Calculated properties

| compound | symmetry | functional | mean imaginary part of the interband dielectric function from 800 to 2500 nm |
|---|---|---|---|
| monoclinic TaCo2B2 | P21/m | DFT-r2SCAN | 36 |
| orthorhombic Ca2CuSi3 | Fmmm | DFT-r2SCAN | 14 |
| famatinite-type Cu3AsSe4 | - | DFT-r2SCAN | 14 |
| tetragonal YZrIn2 | P4/mmm | DFT-r2SCAN | 21 |
| tetragonal Sc4Co3Cu | P4/mmm | DFT-r2SCAN | 19 |
| Ti4RuIr3 | Fmmm | DFT-r2SCAN | 18 |
| tetragonal HfPt12Sn3 | P4/mmm | DFT-r2SCAN | 24 |
| tetragonal TaPt9Cu2 | P4/mmm | DFT-r2SCAN | 54 |
| tetragonal MgTa2Pd9 | I4/mmm | DFT-r2SCAN | 37 |
| orthorhombic Mo2Ni6P3 | Pmmn | DFT-r2SCAN | 48 |
| Ti3SnB | P63/mmc | DFT-r2SCAN | 35 |
| La4IrTe3 | Cmmm | r2SCAN+rVV10 | 10 |
| orthorhombic Hf2AgAu | Pmma | DFT-r2SCAN | 15 |
| rhombohedral CuPt4S8 | R-3m | DFT-r2SCAN | 11 |
| monoclinic Pd8Ga2Si | C2/m | DFT-r2SCAN | 40 |
| Sc6PTe3Se2 | C2/m | DFT-r2SCAN | 18 |